Simulation summary

Crystal & Symmetry & Theory & Result \\
\hline
LaGdOs$_{2}$P$_{2}$O$_{2}$ & P4mm & r2SCAN & E_above_hull 3 meV/atom; energy of cohesion 6.63 eV per atom; DOS at E$_{F}$ 0.19 per eV per atom; bare electronic specific heat coefficient γ 3.52 mJ/(mol K²); density 9.55 g/cm³; formation enthalpy with spin-orbit coupling -2.041 eV per atom \\
silver rhodium fluoride Ag$_{2}$RhF$_{6}$ & P2$_{1}$/c & r2SCAN & E_above_hull 13 meV/atom; energy of cohesion 3.36 eV per atom; DOS at E$_{F}$ 0.45 per eV per atom; bare electronic specific heat coefficient γ 9.63 mJ/(mol K²); density 5.09 g/cm³ \\